crystal & symmetry & theory & energy above the hull (EAH) [meV atom⁻¹] & cohesive energy [eV/atom] & theoretical density [g/cc] \\
\hline
CuC$_4$N$_{10}$H$_{10}$Cl$_2$ & P$\bar{1}$ & r²SCAN+rVV10 & 254 & 4.15 & 2.07 \\